Computed values

We ran DFT-r2SCAN on LiScNiSi in F-43m and found that its effective mass of electrons is 0.94 m_0.
When orthorhombic CDA is calculated with DFT-r2SCAN, the effective mass of electrons is 0.52 m_0.
When CoBa2KO4 in I4/mmm is calculated with r2SCAN+U, the effective mass of electrons is 27.00 m_0.
We ran rev-vdW-DF2 on antimony pentachloride (SbCl5) in P6_3/mmc and found that its effective mass of electrons is 0.41 m_0.
We ran r2SCAN+rVV10 on TlRbSe in P2_1/m and found that its effective mass of electrons is 0.37 m_0.
When W2O2(PO4)(P2O7) in P-1 is calculated with r2SCAN+U, the effective mass of electrons is 6.20 m_0.
We ran r2SCAN+rVV10 on HgClI in P2_1/m and found that its effective mass of electrons is 0.37 m_0.
We ran DFT-r2SCAN on AgLi2PS4 in Pmn2_1 and found that its effective mass of electrons is 1.00 m_0.
We ran DFT-r2SCAN on GaCu2BSe4 in I-4 and found that its effective mass of electrons is 0.15 m_0.
When AgNaBr4 in P2_1/c is calculated with r2SCAN+rVV10, the effective mass of electrons is 1.00 m_0.
We ran DFT-r2SCAN on La3O3Se in R-3 and found that its effective mass of electrons is 0.92 m_0.
We ran DFT-r2SCAN on Ca4SnGeSe6 in C2/m (remark: doubtful) and found that its effective mass of electrons is 0.16 m_0.
We ran DFT-r2SCAN on Os2TlKO8 in C2/m and found that its effective mass of electrons is 9.50 m_0.
When Nb3Mg2Bi3O14 in R-3m is calculated with DFT-r2SCAN, the effective mass of electrons is 0.60 m_0.
We ran DFT-r2SCAN on BeHgSe2 in I-42d and found that its effective mass of electrons is 0.16 m_0.
When Th5La2O13 in R3m is calculated with DFT-r2SCAN, the effective mass of electrons is 0.91 m_0.
We ran r2SCAN+rVV10 on P4O7 in P21/c and found that its effective mass of electrons is 1.90 m_0.
We ran DFT-r2SCAN on Ti3Mg2O8 in P6_3mc and found that its effective mass of electrons is 2.90 m_0.
We ran DFT-r2SCAN on KPrCr2O8 in P-3m1 and found that its effective mass of electrons is 2.50 m_0.
When ScGa3Al3N7 in Cm (-3% uniaxial strain along [010]) is calculated with DFT-r2SCAN, the effective mass of electrons is 0.30 m_0.
When C13H13FO4 in P2_1 is calculated with r2SCAN+rVV10, the effective mass of electrons is 4.50 m_0.
We ran DFT-PBEsol on MgCaLi2BrCl5 in P1 and found that its effective mass of electrons is 0.40 m_0.
We ran MS-PBEl on ScYNa2S4 in P-3m1 and found that its effective mass of electrons is 0.73 m_0.
We ran DFT-r2SCAN on potassium formate (KHCO2) in Cmcm and found that its effective mass of electrons is 2.00 m_0.